Simulation summary

Crystal & Space group & Case & Functional & Remark & Result \\
\hline
ordered SnTe0.5S1.5 & C2/m, No. 12 & vacant tin site (Va(Sn)), site 4i at 0.25 0 0.5 & DFT-HSE06 & - & transition level above valence band (+2/+1) 0.72 eV; transition level below conduction band (+2/+1) 0.34 eV \\
Ca2NF & I41/amd & - & DFT-r2SCAN & - & electron density of states mass 0.40 m_e; effective density of conduction states at 300 K 6.4e+18 per cm³; distance to the next conduction band 0.09 eV; hole mass 1.2 m_e; hole density of states mass 1.8 m_e; effective density of valence states at 300 K 6.1e+19 per cm³ \\
BiZnInS4 & Imma, No. 74 & - & HSE06+SOC & - & undoped Seebeck coefficient with scattering by density of states (900 K) -654 μV/K \\
Tl4Cr2F2I5Cl & C2/m, No. 12 & - & DFT-r2SCAN & - & density 6.350 g/cm³; mean distance to the nearest neighbour 2.762 Å; lattice constant a 7.040 Å; lattice constant b 18.30 Å; lattice constant c 7.040 Å; β of the conventional cell 110.0 ° \\
barium ditelluride & C2/m, No. 12 & - & r²SCAN+rVV10 shifted to the HSE06 gap & - & theoretical onset above band gap 0.13 eV; onset of direct absorption at 10 per μm 1.83 eV; efficiency of an ideal solar cell 0.5 μm thick by direct absorption 19.0 % \\
KNa2Sc3Se6 & Cm & - & MACE-MPA-0+D3(BJ) (machine-learned potential) & - & volume 23.8 Å³ per atom \\
Pd3B & Pnma, No. 62 & - & DFT-r2SCAN & - & mean Bader basin volume (Pd) 14.7 Å³; mean Bader basin volume (B) 6.7 Å³ \\
BiSb5S2Te7 & Cm, No. 8 & - & r²SCAN+D3(BJ) & - & formation energy -0.17 eV per atom \\
CoAs2 & P21/c & As vacancy, site 4e at 0.16 0.13 0.83, in the growth that favours it most & r²SCAN with HSE06 band edges & further charges may be stable & formation energy with Fermi level in mid gap 2.40 eV \\
BiSb2Te3 & P-3m1 & - & DFT-HSE06 & - & theoretical band gap 0.00 eV \\
YbFe2Si2 & I4/mmm, No. 139 & - & DFT-r2SCAN & - & permittivity at 633 nm (ε1) -1.6; permittivity at 633 nm (ε2) 14 \\
Cu2SiSe3 & Cc & - & B3LYP & - & theoretical band gap 1.55 eV \\